Calculated properties

PBEsol+SOC gives WCo2Ni (space group I-4m2) a total magnetic moment per atom of 0.3 μB/atom. r2SCAN+rVV10 predicts that CoAl (110) with a LaCd (110) overlayer, coincidence cell 2 has an ideal work of separation (W_sep) of 2.68 J m⁻², a minimum atom–atom distance between film and substrate of 2.51 Å and a contact potential difference of -1.64 eV. r²SCAN gives V3Cr2W7 (space group Immm) a frequency of the lowest Γ-point optical mode (negative values denote imaginary frequencies) of 123.8 cm⁻¹. r²SCAN gives TiNbAuGa (space group Pmmm) a CIE L* of 75, a CIELAB a* of 3, a CIE b* of 1 and a CIELAB chroma C* of 3.